Simulation summary

With DFT-r2SCAN, we obtain for tetragonal Y2CuAg (P4/mmm) a conventional cell volume of 89.08 Å³, a number of atoms in the cell of 4 and a volume per atom of 22.27 Å³.
Calculations on LaCN2Cl (P21/m) with DFT-PBEsol yield a unit cell volume of 155.4 Å³, a number of atoms in the cell of 10 and a volume per atom of 15.54 Å³.
Calculations on PbSb2O6-type SrSb2O6 (P-31m) with SevenNet-l3i5 (machine-learned potential) yield a cell volume V of 135.4 Å³ and a number of formula units Z of 1.
Calculations on cubic MgLaCd2 (Fm-3m) with r2SCAN+SOC yield a cell volume of 408.5 Å³, a number of formula units Z of 4 and a volume per atom of 25.53 Å³.
With MACE-MPA-0 (machine-learned potential), we obtain for trigonal NiCuAl3 (P3m1) a unit cell volume (5 atoms) of 71.07 Å³ and a volume per atom of 14.21 Å³.
With DFT-r2SCAN, we obtain for monoclinic Mg2Cd2Zn2SO5 (C2) a volume of the unit cell of 348.7 Å³ and a number of formula units Z of 2.
Calculations on hexagonal In2B2N3P (P-6m2) with rev-vdW-DF2 yield a unit cell volume (Z = 1) of 129.5 Å³.
With DFT-PBEsol, we obtain for orthorhombic Ba3PtN (Cmcm) a unit cell volume of 562.8 Å³ and a number of atoms in the cell of 20.